[HSE06] calcium palladium fluoride CaPd₂F₈ (space group C2/m, monoclinic): sizes of the largest moments within atomic spheres (Pd) = 0.61 μB